Mg4BeSe3Te2 [Imm2, #44]
functional: PBEsol
unit-cell volume (20 atoms): 533.8 Å³

NbHf3Ta4C4 [P1, #1]
functional: r2SCAN
cell volume (Z = 1): 175.9 Å³

Ti2CrIr [P4/mmm]
functional: r2SCAN
unit cell volume: 56.70 Å³
number of atoms in the cell: 4

Bi2ZnBa2 [Ibam, #72]
functional: MACE-MPA-0 (machine-learned potential)
unit cell volume: 771.8 Å³
number of formula units Z: 4

Co2NbZr2 [Immm, #71]
functional: PBEsol
volume of the unit cell: 164.3 Å³
number of atoms in the cell: 10
volume per atom: 16.43 Å³

ICl3 [P-1]
functional: rev-vdW-DF2
unit-cell volume: 240.9 Å³
number of atoms in the cell: 8

antifluorite lithium oxide
functional: rigid-ion Morse (force field)
unit cell volume (Z = 4): 98.82 Å³
volume per atom: 8.235 Å³

ZnRh2Cd [Fm-3m, #225]
functional: LDA
conventional cell volume: 227.8 Å³
number of formula units Z: 4